First-principles data

Crystal  Symmetry  Method  Result
TaAu  P4/mmm  DFT-LDA  unit-cell volume 33.41 Å³; number of atoms in the cell 2
Sr5Co2Fe2O11  Aea2  r2SCAN+U  cell volume (80 atoms) 1074 Å³
Y6AsS5  #12  GGA-PBEsol  conventional cell volume 502.1 Å³; number of atoms in the cell 24
Ti5Te4  I4/m  r²SCAN  volume of the conventional unit cell (Z = 2) 390.6 Å³
Zr2Ru3PdSi2Ge  #38  HSE  cell volume V (18 atoms) 275.2 Å³
TaB3  #12  GGA-PBEsol  volume of the unit cell (Z = 4) 155.6 Å³; volume per atom 9.725 Å³
TiNbCo6  #123  GGA-PBEsol  volume of the conventional unit cell 92.31 Å³; number of formula units Z 1
RuNi  #166  GGA-PBEsol  cell volume V (hexagonal axes, 6 atoms) 72.20 Å³
D019 MoRh3  -  r²SCAN  unit-cell volume (Z = 2) 112.0 Å³
LaIn3  Pm-3m  HSE06+D3  unit-cell volume (4 atoms) 101.6 Å³; volume per atom 25.40 Å³
Cd2Zn3Se4Te  #44  Stillinger-Weber (force field)  volume of the unit cell 515.0 Å³; number of formula units Z 2
VFePt2  P4/mmm  r²SCAN  unit cell volume 55.80 Å³; number of atoms in the cell 4; volume per atom 13.95 Å³
Ca4SeO3  Pm-3m  GGA-PBEsol  volume of the conventional unit cell (8 atoms) 137.1 Å³
hexagonal CdSe  -  PET-OMat-S (machine-learned potential)  volume of the conventional unit cell 119.6 Å³; number of atoms in the cell 4
Si4C3Ge  #186  PW91  unit cell volume 204.7 Å³; number of atoms in the cell 16; volume per atom 12.80 Å³
CuAu-ordered InGaSb2  P-4m2  r²SCAN  unit cell volume 127.8 Å³; number of atoms in the cell 4